C₇H₃F₂N in P2₁/m, monoclinic by r2SCAN+D3(BJ) -> minimum first-shell distance around N 1.156 Å, longest N–neighbour distance in the first coordination sphere 1.156 Å